Computed values

HfMnRhIr (space group F4̄3m, #216) by r²SCAN => modulus of rigidity 74.0 GPa, elastic modulus 198 GPa, Poisson's ratio σ 0.34, crystallographic density D_x 13.9 g/cc, K 202 GPa, universal elastic anisotropy index 1.2
YTh3O8 (space group C2/m) by r²SCAN => electron effective mass along the a axis 1.5 m0, electron effective mass along b 3.7 m0
orthorhombic langbeinite-type thallium cadmium sulfate by r²SCAN shifted to the HSE06 gap => zero-frequency electronic refractive index 1.76, clamped-ion dielectric permittivity ε(∞) 3.10, 589 nm refractive index 1.78, static electronic birefringence 0.004, birefringence (λ = 589 nm) 0.004, Abbe's number 47 [experimental value: Tl2Cd2(SO4)3 (langbeinite): refractive index = 1.73 (single crystal, at 589 nm)]
K₆MgCl₈ (space group Fm3̄m, #225) by a fit to the RPA's screening (on r²SCAN's bands) => inverse screening length 1.25 Å⁻¹
Mg₃ZnCd (space group Imm2, #44), at 1 GPa by HSE06 => density of states within about 0.2 eV of the Fermi energy 0.260 states/eV per atom
TlNiTcF₆ (space group Imma, #74) by r²SCAN+U => magnitude of the Ni spin magnetic moment with spin-orbit coupling 1.73 Bohr magnetons, magnitude of the Tc spin magnetic moment with spin-orbit coupling 1.23 Bohr magnetons
nickel germanide (NiGe) (space group C2/m, #12) by r²SCAN (remark: metallic, and in good metals electrons carry most of the heat) => K/G 2.25, longitudinal sound velocity 5.41 km/s, transverse elastic wave velocity v_t 2.86 km/s, v_m 3.20 km/s, Debye temperature θ_D 402 K, minimum lattice thermal conductivity 1.1 W/(m·K)
Pd8AuSn2 (space group C2/m), (001) surface, 12.1 Å film by HSE06 => density of states within about 0.2 eV of the Fermi energy 0.339 states/eV per atom
Ca₂WO₅ (space group C2, #5) by r²SCAN => powder SHG coefficient 1.48 pm/V, d_max for E(2ω) ∥ E(ω) 2.19 pm/V, Miller δ 0.104 pm/V
P42/mnm TiO2(110) on P42/mnm GeO2(110), fit 2 by r²SCAN+rVV10 with HSE06 band edges => VBO (TiO₂ − GeO₂) 0.0827 eV, CBO (TiO₂ − GeO₂) -0.292 eV
Co₄Pt₂₃ (space group P3̄1m, #162) by r²SCAN => bulk elastic modulus 252 GPa
YRh₂Zn₃ (space group P6/mmm, #191) by PBEsol => calculated band gap 0.00 eV